DFT results

HfMgH4 (space group R-3m, rhombohedral) was studied in DFT (PBEsol), where its elastic shear modulus equals 60 GPa and its E-modulus equals 150 GPa. α-rhombohedral elemental boron was studied in DFT (r2SCAN), where its directionally averaged linear thermal expansion coefficient α_L at 100 K equals 0.3 ppm/K, its directionally averaged linear thermal expansion coefficient α_L at 200 K equals 1.8 ppm/K, its directionally averaged linear thermal expansion coefficient α_L at room temperature equals 3.6 ppm/K, its directionally averaged linear thermal expansion coefficient α_L at 400 K equals 4.9 ppm/K, its directionally averaged linear thermal expansion coefficient α_L at 500 K equals 5.9 ppm/K and its directionally averaged linear thermal expansion coefficient α_L at 700 K equals 6.9 ppm/K. In experiments on B (phase not stated), the linear thermal expansion coefficient is 5 10⁻⁶/K (296 K, boron fibre, density 2.4 g/cm3). Within DFT (r2SCAN), Cs3Sr2F7 (space group I4/mmm) is found to have an energy above the convex hull of 18 meV/atom, an atomisation energy per atom of 4.51 eV/atom and a volumetric mass density of 4.27 g/cm3. PtGeSe (space group Pca21, orthorhombic) was studied in DFT (r2SCAN), where its electron band mass equals 0.19 m_e. Na5CuO2S (space group P4/mmm) was studied in r2SCAN shifted to the HSE06 gap, where its lowest photon energy with direct absorption coefficient α_dir ≥ 1 μm⁻¹ equals 3.69 eV, its calculated absorption edge offset above E_g equals 0.56 eV, its lowest photon energy with direct absorption coefficient α_dir ≥ 10 μm⁻¹ equals 4.69 eV, its direct absorption coefficient at 589 nm equals 0.00 per μm and its ideal solar cell efficiency η (thickness L = 0.5 μm, direct absorption) equals 0.7 %. Mo2Ti2C3 (space group C2/m, monoclinic) was studied in DFT (PBEsol), where its atomic volume equals 11 Å^3/atom. Within HSE06, of the electrons alone, at long wavelengths, YAg3Se3 (space group P-31m) is found to have a linear birefringence of 0.144 and an optical refractive index of 2.758. Bi2LaNa3S6 (space group C2/m, monoclinic) was studied in DFT (r2SCAN), where its electric field gradient (EFG) V_zz at lanthanum nuclei equals 3.70 ×10²¹ V/m², its asymmetry parameter η of the La EFG tensor equals 0.16, its absolute value of the nuclear quadrupole coupling constant of lanthanum equals 18.4 MHz, its highest zero-field quadrupole resonance frequency of the La nuclei equals 3.94 MHz, its electric field gradient (EFG) V_zz at bismuth nuclei equals 0.33 ×10²¹ V/m² and its asymmetry parameter η of the Bi EFG tensor equals 0.48. Within DFT (r2SCAN), CuZrGeAs (space group P4/nmm, tetragonal) is found to have a colour parameter L* of 76, a color coordinate a* of -3, a yellowness (b*) of 2 and a chroma C* of 4. ZrV4S5Se5 (space group P3m1, trigonal) was studied in rVV10, where its heat of formation equals -0.9 eV/atom. Within r2SCAN with HSE06 band edges, O(As) in Be2Ge2AsP3 (space group C2, monoclinic) (remark: further charges may be stable) is found to have a full width at half maximum of the emission band at room temperature for hole capture at charge -1 of 0.34 eV. Within DFT (LDA), Al4NAs2P (space group R3m, rhombohedral) (remark: without LO-TO splitting) is found to have a top zone-centre optical mode of 680 cm⁻¹.